Simulation summary

SmTiO3Cl (space group C2/m), holes by HSE -> peak τ-scaled power factor σS²/τ at room temperature 23 ×10¹⁰ W/(m K² s), peak τ-scaled power factor σS²/τ at 600 K 29 ×10¹⁰ W/(m K² s), peak τ-scaled power factor σS²/τ at 900 K 30 ×10¹⁰ W/(m K² s)
BaSnV2O8 (space group C2/m), p-type conduction by HSE06 with spin–orbit coupling -> peak τ-scaled power factor σS²/τ at room temperature 10 ×10¹⁰ W/(m K² s), peak τ-scaled power factor σS²/τ at 600 K 22 ×10¹⁰ W/(m K² s), peak τ-scaled power factor σS²/τ at 900 K 28 ×10¹⁰ W/(m K² s)
Ag3SbS4 (space group I-42m), electrons by r²SCAN with spin–orbit coupling (remark: The undoped crystal's own electrons and holes change the coefficient by 10 μV/K or more up to 10¹⁸ per cm³ at 600 K and up to 10¹⁹ at 900 K, and the second set's often at heavier doping and lower temperature too. Those values hang on the gap, and on giving electrons and holes the same relaxation time. r2SCAN usually makes a gap too narrow. HSE06 gives these bands a gap of 1.16 eV) -> peak τ-scaled power factor σS²/τ at room temperature 1.3 ×10¹⁰ W/(m K² s), peak τ-scaled power factor σS²/τ at 600 K 6.3 ×10¹⁰ W/(m K² s), peak τ-scaled power factor σS²/τ at 900 K 15 ×10¹⁰ W/(m K² s)
Ag(C4H4N2)(NO2) (space group C2/c), p-type conduction by r²SCAN with spin–orbit coupling -> peak τ-scaled power factor σS²/τ at room temperature 8.2 ×10¹⁰ W/(m K² s), peak τ-scaled power factor σS²/τ at 600 K 12 ×10¹⁰ W/(m K² s), peak τ-scaled power factor σS²/τ at 900 K 12 ×10¹⁰ W/(m K² s)
Ag2GeS3 (space group Imm2), p-type conduction by r²SCAN with spin–orbit coupling (remark: The undoped crystal's own electrons and holes change the coefficient by 10 μV/K or more up to 10¹⁹ per cm³ at 300 K, up to 10²⁰ at 600 K and up to 10²⁰ at 900 K, and the second set's often at heavier doping and lower temperature too. Those values, of which some even have their sign reversed, hang on the gap, and on giving electrons and holes the same relaxation time. r2SCAN usually makes a gap too narrow. HSE06 gives these bands a gap of 0.80 eV) -> peak τ-scaled power factor σS²/τ at room temperature 9.1 ×10¹⁰ W/(m K² s), peak τ-scaled power factor σS²/τ at 600 K 19 ×10¹⁰ W/(m K² s), peak τ-scaled power factor σS²/τ at 900 K 23 ×10¹⁰ W/(m K² s)
Zn2AlAsO6 (space group C2/c), electrons by HSE06 with spin–orbit coupling -> peak τ-scaled power factor σS²/τ at room temperature 2.4 ×10¹⁰ W/(m K² s), peak τ-scaled power factor σS²/τ at 600 K 6.5 ×10¹⁰ W/(m K² s), peak τ-scaled power factor σS²/τ at 900 K 12 ×10¹⁰ W/(m K² s)
CdSc2S4 (space group Fd-3m), holes by r²SCAN with spin–orbit coupling -> peak τ-scaled power factor σS²/τ at room temperature under the constraint abs(S) ≥ 100 μV K⁻¹ 13 ×10¹⁰ W/(m K² s)
CsSbF6 (space group R-3), electrons by r²SCAN with spin–orbit coupling -> peak τ-scaled power factor σS²/τ at room temperature 3.7 ×10¹⁰ W/(m K² s), peak τ-scaled power factor σS²/τ at 600 K 9.6 ×10¹⁰ W/(m K² s), peak τ-scaled power factor σS²/τ at 900 K 15 ×10¹⁰ W/(m K² s)
CaGe(BO3)2 (space group R-3), holes by r²SCAN with spin–orbit coupling -> peak τ-scaled power factor σS²/τ at room temperature 24 ×10¹⁰ W/(m K² s), peak τ-scaled power factor σS²/τ at 600 K 31 ×10¹⁰ W/(m K² s), peak τ-scaled power factor σS²/τ at 900 K 31 ×10¹⁰ W/(m K² s)
Ge3Sb2O9 (space group P63/m), p-type conduction by HSE06 with spin–orbit coupling -> peak τ-scaled power factor σS²/τ at room temperature 5.2 ×10¹⁰ W/(m K² s), peak τ-scaled power factor σS²/τ at 600 K 15 ×10¹⁰ W/(m K² s), peak τ-scaled power factor σS²/τ at 900 K 21 ×10¹⁰ W/(m K² s)
Cu2WSe4 (space group P-42m), p-type conduction by r²SCAN with spin–orbit coupling (remark: The undoped crystal's own electrons and holes change the coefficient by 10 μV/K or more up to 10¹⁸ per cm³ at 900 K, and the second set's often at heavier doping and lower temperature too. Those values hang on the gap, and on giving electrons and holes the same relaxation time. r2SCAN usually makes a gap too narrow. HSE06 gives these bands a gap of 1.59 eV) -> peak τ-scaled power factor σS²/τ at room temperature 15 ×10¹⁰ W/(m K² s), peak τ-scaled power factor σS²/τ at 600 K 39 ×10¹⁰ W/(m K² s), peak τ-scaled power factor σS²/τ at 900 K 56 ×10¹⁰ W/(m K² s)
Ba3SeS2 (space group P-3m1), electrons by HSE06 with spin–orbit coupling -> peak τ-scaled power factor σS²/τ at room temperature 10 ×10¹⁰ W/(m K² s), peak τ-scaled power factor σS²/τ at 600 K 29 ×10¹⁰ W/(m K² s), peak τ-scaled power factor σS²/τ at 900 K 53 ×10¹⁰ W/(m K² s)
Sr2Cu2ZnO2Se2 (space group I4/mmm), holes by HSE06 with spin–orbit coupling -> peak τ-scaled power factor σS²/τ at room temperature under the constraint abs(S) ≥ 100 μV K⁻¹ 7.8 ×10¹⁰ W/(m K² s)
Li2CeN2 (space group P-3m1), p-type conduction by HSE06 with spin–orbit coupling -> peak τ-scaled power factor σS²/τ at room temperature under the constraint abs(S) ≥ 100 μV K⁻¹ 9.7 ×10¹⁰ W/(m K² s)
MgCrO4 (space group Cmcm), p-type conduction by r²SCAN with spin–orbit coupling -> peak τ-scaled power factor σS²/τ at room temperature 11 ×10¹⁰ W/(m K² s), peak τ-scaled power factor σS²/τ at 600 K 31 ×10¹⁰ W/(m K² s), peak τ-scaled power factor σS²/τ at 900 K 41 ×10¹⁰ W/(m K² s)
CaAu2F12 (space group P-4m2), electron carriers by HSE06 with spin–orbit coupling -> peak τ-scaled power factor σS²/τ at room temperature 7.3 ×10¹⁰ W/(m K² s), peak τ-scaled power factor σS²/τ at 600 K 16 ×10¹⁰ W/(m K² s), peak τ-scaled power factor σS²/τ at 900 K 19 ×10¹⁰ W/(m K² s)
TlNdS2 (space group R-3m), p-type conduction by HSE -> peak τ-scaled power factor σS²/τ at room temperature 2.5 ×10¹⁰ W/(m K² s), peak τ-scaled power factor σS²/τ at 600 K 6.9 ×10¹⁰ W/(m K² s), peak τ-scaled power factor σS²/τ at 900 K 15 ×10¹⁰ W/(m K² s)
In3HfF7 (space group Cm), p-type conduction by r²SCAN with spin–orbit coupling -> peak τ-scaled power factor σS²/τ at room temperature 17 ×10¹⁰ W/(m K² s), peak τ-scaled power factor σS²/τ at 600 K 30 ×10¹⁰ W/(m K² s), peak τ-scaled power factor σS²/τ at 900 K 37 ×10¹⁰ W/(m K² s)
rock salt YN (space group Fm-3m), p-type conduction by r²SCAN with spin–orbit coupling (remark: The undoped crystal's own electrons and holes change the coefficient by 10 μV/K or more up to 10¹⁸ per cm³ at 600 K and up to 10¹⁹ at 900 K, and the second set's often at heavier doping and lower temperature too. Those values, of which some even have their sign reversed, hang on the gap, and on giving electrons and holes the same relaxation time. r2SCAN usually makes a gap too narrow. HSE06 gives these bands a gap of 1.07 eV) -> peak τ-scaled power factor σS²/τ at 600 K under the constraint abs(S) ≥ 100 μV K⁻¹ 41 ×10¹⁰ W/(m K² s)
CaC4O4 (space group I41/amd), p-type conduction by r²SCAN with spin–orbit coupling -> peak τ-scaled power factor σS²/τ at room temperature 20 ×10¹⁰ W/(m K² s), peak τ-scaled power factor σS²/τ at 600 K 20 ×10¹⁰ W/(m K² s), peak τ-scaled power factor σS²/τ at 900 K 17 ×10¹⁰ W/(m K² s)
antiperovskite Mg3AsN (space group Pm-3m), p-type conduction by r²SCAN with spin–orbit coupling -> peak τ-scaled power factor σS²/τ at room temperature under the constraint abs(S) ≥ 100 μV K⁻¹ 4.9 ×10¹⁰ W/(m K² s), peak τ-scaled power factor σS²/τ at 600 K under the constraint abs(S) ≥ 100 μV K⁻¹ 20 ×10¹⁰ W/(m K² s)
Ba3MoO6 (space group C2/m), electron carriers by r²SCAN with spin–orbit coupling -> peak τ-scaled power factor σS²/τ at room temperature under the constraint abs(S) ≥ 100 μV K⁻¹ 10 ×10¹⁰ W/(m K² s)
orthorhombic WO3 (space group Pbcn), p-type conduction by r²SCAN with spin–orbit coupling -> peak τ-scaled power factor σS²/τ at room temperature 29 ×10¹⁰ W/(m K² s), peak τ-scaled power factor σS²/τ at 600 K 58 ×10¹⁰ W/(m K² s), peak τ-scaled power factor σS²/τ at 900 K 74 ×10¹⁰ W/(m K² s)
Sr2InAlS5 (space group Cmc21), electron carriers by HSE06 with spin–orbit coupling -> peak τ-scaled power factor σS²/τ at room temperature 8.0 ×10¹⁰ W/(m K² s), peak τ-scaled power factor σS²/τ at 900 K 35 ×10¹⁰ W/(m K² s)